Calculated properties

Compound, Space group, Functional, Remark, Result
hexagonal Th5Sb3, P63/mcm, r²SCAN, -, cell volume (16 atoms) 493.0 Å³; volume per atom 30.81 Å³
tetragonal Sr2Cu3Ga4Ge, P-4m2, r²SCAN, -, cell volume 191.1 Å³; number of atoms in the cell 10
rhombohedral SrIn2CdCl6, R3, PET-OMAD-S (machine-learned potential), -, cell volume (hexagonal axes) 889.7 Å³; number of atoms in the cell 30
TaNb2Si4Ge2, P1, r²SCAN+SOC, -, cell volume (9 atoms) 135.3 Å³
orthorhombic Be2PN3, Cmc21, GGA-PBE, -, cell volume 190.6 Å³; number of formula units Z 4
InAl3Sb2P2, P3m1, PET-OMat-S (machine-learned potential), -, cell volume (8 atoms) 213.8 Å³; volume per atom 26.73 Å³
TaNb3N4, R-3m, r²SCAN, -, cell volume (hexagonal axes) 257.1 Å³; number of formula units Z 3
YInSe2, R-3m, GGA-PBEsol, doubtful: it relaxed to a cell whose proportions differ from the given one's by over 8%, "cell volume (hexagonal axes, Z = 3) 325.7 Å³"